With r2SCAN, we obtain for TiZr4SiSb2 (space group I4/mcm) an unscreened free-electron (Drude) plasma energy of 2.43 eV, a lowest unscreened intraband plasma energy over electric-field directions of 1.98 eV, a lowest volume plasmon energy E_p of 17.67 eV, a total solar absorptance of an opaque surface of 47 %, a daylight transmittance of a 10 nm film of 33 % and a width of the hyperbolic frequency range of 0.00 eV.

Calculations on InAu3La (space group Cmcm) with r2SCAN yield a lanthanum 5d occupation number per atom of 2.1, an occupied La 5d band center relative to the Fermi level of -2.84 eV, a lanthanum 4f occupation number per atom of 0.2, an occupied La 4f band center relative to the Fermi level of -2.40 eV, a gold 5d occupation number per atom of 9.6 and an occupied Au 5d band center relative to the Fermi level of -4.80 eV.

With r²SCAN+rVV10, we obtain for C20H14F4O4 (space group P-1) a m*_h,a of 1.4 m₀.

Calculations on SrMg5Ga2 (space group Immm) with r2SCAN yield a heat of formation of -0.24 eV per atom.

Calculations on ordered In0.75Al0.25As0.25Sb0.75 (space group Amm2) with PET-MAD-S 1.6 (machine-learned potential) (remark: without LO-TO splitting) yield a highest optical phonon frequency at Γ of 309 cm-1.

With vdW-DF2, we obtain for K4ZnSb2 (space group R-3m) (+2% biaxial strain in the (10-10) plane) a softest optical mode frequency at q = 0 (negative if unstable) of 24.81 cm-1.

With r²SCAN+rVV10, we obtain for Pm-3m MgAu(110) on Pnma BaSi2O5(100), fit 2 a minimum atom–atom distance between film and substrate of 2.04 Å and an interface dipole Δ of 3.01 eV.

Calculations on Sn2AlZnAs4 (space group I-42m) with r²SCAN+rVV10 yield a magnitude of the Al quadrupole coupling constant of 2.61 MHz, an Al NQR frequency ν_NQR (highest line) of 0.784 MHz, a V_zz(Sn) of -2.61 ×10²¹ V/m², an asymmetry parameter of the electric field gradient at Sn of 0.00, a V_zz(As) of -11.7 ×10²¹ V/m² and an asymmetry parameter of the electric field gradient at As of 0.73.